Computed values

We ran r2SCAN on CeIrAlH2 (space group No. 194) and found that its Ce spin moment magnitude (with SOC) is 0.87 μ_B.
We ran r2SCAN on BiCu6O8Br (space group No. 225) and found that its Cu spin moment magnitude (with SOC) is 0.57 μ_B.
We ran r2SCAN+rVV10 on K4Pu3HfS8 (space group R-3m) and found that its Pu spin moment magnitude (with SOC) is 4.67 μ_B and its net spin magnetic moment including spin–orbit interaction is 15.53 μB per formula unit.
We ran r2SCAN+rVV10 on TlPbRuCl6 (space group No. 163) and found that its Ru spin moment magnitude (with SOC) is 0.63 μ_B and its net spin magnetic moment including spin–orbit interaction is 0.99 μB per formula unit.